Simulation summary

Formula & Space group & Theory & Result \\
\hline
Mg2Ir5GeB2 & P4/mbm & r2SCAN meta-GGA & unscreened Drude plasma energy 3.88 eV; α_s (opaque sample) 50 %; daylight transmittance of a 10 nm film 27 %; average interband ε₂ between 800 and 2500 nm 24 \\
Mg3In3Sn & P63/m & r2SCAN meta-GGA & unscreened Drude plasma energy 6.07 eV; lowest unscreened intraband plasma energy over electric-field directions 5.91 eV; lowest volume plasmon energy E_p 11.60 eV; plasmonic quality factor −ε_1/ε_2 at 633 nm 2.6; α_s (opaque sample) 11 %; daylight transmittance of a 10 nm film 15 % \\
YNi3Si & P4mm & r2SCAN meta-GGA & unscreened Drude plasma energy 4.42 eV; lowest unscreened intraband plasma energy over electric-field directions 4.27 eV; lowest volume plasmon energy E_p 15.91 eV; plasmonic quality factor −ε_1/ε_2 at 633 nm 0.42; α_s (opaque sample) 35 %; daylight transmittance of a 10 nm film 25 % \\
Ni3Zn2Sb & P-3m1 & r2SCAN meta-GGA & unscreened Drude plasma energy 6.07 eV; lowest unscreened intraband plasma energy over electric-field directions 5.82 eV; lowest volume plasmon energy E_p 18.21 eV; α_s (opaque sample) 42 %; daylight transmittance of a 10 nm film 33 %; spectral width of the indefinite-permittivity range 0.00 eV \\
La2Pt3ZnGa4 & P-4m2 & r2SCAN meta-GGA & unscreened Drude plasma energy 4.40 eV; lowest unscreened intraband plasma energy over electric-field directions 2.75 eV; lowest volume plasmon energy E_p 13.59 eV; plasmonic quality factor −ε_1/ε_2 at 633 nm 0.33; α_s (opaque sample) 38 %; daylight transmittance of a 10 nm film 30 % \\
La2ScS3 & P-3m1 & r2SCAN meta-GGA & unscreened Drude plasma energy 5.12 eV; lowest unscreened intraband plasma energy over electric-field directions 4.83 eV; lowest volume plasmon energy E_p 2.50 eV; transparency bandwidth above the plasmon resonance 0.00 eV; plasmonic quality factor −ε_1/ε_2 at 633 nm 1.4; α_s (opaque sample) 36 % \\
FeRhPdCu & F-43m & r2SCAN meta-GGA & unscreened Drude plasma energy 4.97 eV; lowest volume plasmon energy E_p 7.94 eV; plasmonic quality factor −ε_1/ε_2 at 633 nm 0.05; α_s (opaque sample) 36 %; daylight transmittance of a 10 nm film 13 %; average interband ε₂ between 800 and 2500 nm 36 \\
CaZn10In & Pmmm & r2SCAN meta-GGA & unscreened Drude plasma energy 6.47 eV; lowest unscreened intraband plasma energy over electric-field directions 5.89 eV; lowest volume plasmon energy E_p 11.68 eV; plasmonic quality factor −ε_1/ε_2 at 633 nm 0.91; α_s (opaque sample) 22 %; daylight transmittance of a 10 nm film 16 % \\
Sc6SnGe2Te3 & C2/m & r2SCAN meta-GGA & unscreened Drude plasma energy 2.02 eV; lowest unscreened intraband plasma energy over electric-field directions 1.91 eV; lowest volume plasmon energy E_p 16.04 eV; α_s (opaque sample) 56 %; daylight transmittance of a 10 nm film 34 %; spectral width of the indefinite-permittivity range 0.00 eV \\
V2MoMn & Fm-3m & r2SCAN meta-GGA & unscreened Drude plasma energy 5.44 eV; lowest volume plasmon energy E_p 10.52 eV; α_s (opaque sample) 40 %; daylight transmittance of a 10 nm film 17 %; average interband ε₂ between 800 and 2500 nm 40 \\
Sc4ZnGa & P2_1/m & r2SCAN meta-GGA & unscreened Drude plasma energy 2.05 eV; lowest unscreened intraband plasma energy over electric-field directions 1.88 eV; lowest volume plasmon energy E_p 13.76 eV; plasmonic quality factor −ε_1/ε_2 at 633 nm 0.07; α_s (opaque sample) 45 %; daylight transmittance of a 10 nm film 29 % \\
Ba2ZnSi3 & Fmmm & r2SCAN meta-GGA & unscreened Drude plasma energy 2.69 eV; lowest unscreened intraband plasma energy over electric-field directions 1.60 eV; lowest volume plasmon energy E_p 11.31 eV; α_s (opaque sample) 60 %; daylight transmittance of a 10 nm film 36 %; spectral width of the indefinite-permittivity range 0.00 eV \\
ScTiRhIr & F-43m & r2SCAN meta-GGA & unscreened Drude plasma energy 4.69 eV; lowest volume plasmon energy E_p 11.46 eV; plasmonic quality factor −ε_1/ε_2 at 633 nm 0.01; α_s (opaque sample) 43 %; daylight transmittance of a 10 nm film 33 %; average interband ε₂ between 800 and 2500 nm 33 \\
Sr3Pd4Sn4 & Immm & r2SCAN meta-GGA & unscreened Drude plasma energy 3.86 eV; lowest unscreened intraband plasma energy over electric-field directions 2.41 eV; lowest volume plasmon energy E_p 11.44 eV; plasmonic quality factor −ε_1/ε_2 at 633 nm 0.71; α_s (opaque sample) 41 % \\
SrIn4Sn & P6/mmm & r2SCAN meta-GGA & unscreened Drude plasma energy 5.77 eV; lowest unscreened intraband plasma energy over electric-field directions 3.94 eV; lowest volume plasmon energy E_p 11.27 eV; plasmonic quality factor −ε_1/ε_2 at 633 nm 1.1; α_s (opaque sample) 21 %; daylight transmittance of a 10 nm film 16 % \\
TaW2 & I4/mmm & r2SCAN meta-GGA & unscreened Drude plasma energy 6.60 eV; lowest unscreened intraband plasma energy over electric-field directions 6.13 eV; plasmonic quality factor −ε_1/ε_2 at 633 nm 0.06; α_s (opaque sample) 38 %; daylight transmittance of a 10 nm film 21 %; spectral width of the indefinite-permittivity range 0.00 eV \\